First-principles data

compound; space group; functional; remark; result
SrRh2(P2O7)2; P-1; r2SCAN meta-GGA; -; "E above hull 0.0 meV/atom; cohesive energy (E_coh) 5.30 eV atom⁻¹; mass per unit volume 4.23 g/cc"
Ra₂GaGeN; P2₁/m; r2SCAN+rVV10; -; "E above hull 0.0 meV/atom; cohesive energy (E_coh) 3.69 eV atom⁻¹; mass per unit volume 7.08 g/cc; heat of formation with spin-orbit effects included -0.646 eV atom⁻¹"
PmSc(BO3)2; R-3; r2SCAN meta-GGA; 4f levels left out; "E above hull 16 meV/atom; mass per unit volume 4.48 g/cc"
NaLi₃Pa₄O₁₂; Im3̄; r2SCAN meta-GGA; -; "E above hull 79 meV/atom; cohesive energy (E_coh) 6.58 eV atom⁻¹; mass per unit volume 7.08 g/cc; heat of formation with spin-orbit effects included -3.334 eV atom⁻¹"
C₈H₁₀Cu₂I₃NO₂; P1̄; r2SCAN+rVV10; -; "E above hull 177 meV/atom; cohesive energy (E_coh) 4.40 eV atom⁻¹; mass per unit volume 3.14 g/cc; heat of formation with spin-orbit effects included -0.236 eV atom⁻¹"
RbScCl₄; Pbcn; r2SCAN+rVV10; -; "E above hull 39 meV/atom; cohesive energy (E_coh) 4.17 eV atom⁻¹; mass per unit volume 2.32 g/cc"
C₁₀H₁₆Cl₂N₄; C2/c; r2SCAN+rVV10; -; "E above hull 175 meV/atom; cohesive energy (E_coh) 4.46 eV atom⁻¹; mass per unit volume 1.44 g/cc"
C₁₄H₈ClCuN₄; P2/c; r2SCAN+rVV10; -; "E above hull 221 meV/atom; cohesive energy (E_coh) 5.41 eV atom⁻¹; mass per unit volume 1.96 g/cc"
C₃H₁₀N₂TeZn; Pbcm; r2SCAN+rVV10; -; "E above hull 51 meV/atom; cohesive energy (E_coh) 3.80 eV atom⁻¹; mass per unit volume 2.54 g/cc; heat of formation with spin-orbit effects included -0.258 eV atom⁻¹"
PrPoCl; P4/nmm; r2SCAN+rVV10; 4f levels left out; "E above hull 0.0 meV/atom; mass per unit volume 7.40 g/cc; heat of formation with spin-orbit effects included -1.992 eV atom⁻¹"
ScMoO₄F; C2/m; r2SCAN meta-GGA; -; "E above hull 19 meV/atom; cohesive energy (E_coh) 6.08 eV atom⁻¹; mass per unit volume 3.19 g/cc"
CrBr₂Cl; C2/m; r2SCAN+U+rVV10; -; "E above hull 5 meV/atom; mass per unit volume 4.02 g/cc"
Tl5AsBr8; F-43m; r2SCAN+rVV10; -; "E above hull 130 meV/atom; cohesive energy (E_coh) 2.60 eV atom⁻¹; mass per unit volume 5.12 g/cc; heat of formation with spin-orbit effects included -0.636 eV atom⁻¹"
CsNa₂SbCl₆; R3; r2SCAN+rVV10; -; "E above hull 55 meV/atom; cohesive energy (E_coh) 3.12 eV atom⁻¹; mass per unit volume 2.97 g/cc; heat of formation with spin-orbit effects included -1.748 eV atom⁻¹"
C8H7ClO; P212121; r2SCAN+rVV10; -; "E above hull 198 meV/atom; cohesive energy (E_coh) 5.00 eV atom⁻¹; mass per unit volume 1.49 g/cc"
KBrCl; C2/m; r2SCAN+rVV10; -; "E above hull 16 meV/atom; cohesive energy (E_coh) 2.76 eV atom⁻¹; mass per unit volume 2.61 g/cc"
Ba₂CdWO₆; C2/m; r2SCAN meta-GGA; -; "E above hull 0.0 meV/atom; cohesive energy (E_coh) 5.66 eV atom⁻¹; mass per unit volume 7.58 g/cc; heat of formation with spin-orbit effects included -2.637 eV atom⁻¹"
TlCuAsBr₆; C2; r2SCAN+rVV10; -; "E above hull 55 meV/atom; cohesive energy (E_coh) 2.56 eV atom⁻¹; mass per unit volume 5.01 g/cc; heat of formation with spin-orbit effects included -0.492 eV atom⁻¹"
Fr₅TlCl₆; C2/m; r2SCAN+rVV10; -; "E above hull 54 meV/atom; mass per unit volume 5.07 g/cc; heat of formation with spin-orbit effects included -2.023 eV atom⁻¹"
Rb2SrPbCl6; P21/c; r2SCAN+rVV10; -; "E above hull 35 meV/atom; cohesive energy (E_coh) 3.68 eV atom⁻¹; mass per unit volume 3.46 g/cc; heat of formation with spin-orbit effects included -2.191 eV atom⁻¹"
Na4Rh3VS8; R-3m; r2SCAN meta-GGA; -; "E above hull 21 meV/atom; cohesive energy (E_coh) 4.07 eV atom⁻¹; mass per unit volume 4.13 g/cc"
NaCm(CO₃)₂; Pmc2₁; r2SCAN meta-GGA; -; "E above hull 0.0 meV/atom; cohesive energy (E_coh) 5.94 eV atom⁻¹; mass per unit volume 5.67 g/cc; total moment μ_tot 0.00 μB per formula unit; heat of formation with spin-orbit effects included -2.213 eV atom⁻¹"
NaPaGeO5; C2/c; r2SCAN meta-GGA; -; "E above hull 39 meV/atom; cohesive energy (E_coh) 5.96 eV atom⁻¹; mass per unit volume 5.57 g/cc; heat of formation with spin-orbit effects included -2.782 eV atom⁻¹"
Cs₃TiCl₇; P4/mbm; r2SCAN+rVV10; -; "E above hull 32 meV/atom; cohesive energy (E_coh) 3.72 eV atom⁻¹; mass per unit volume 3.31 g/cc"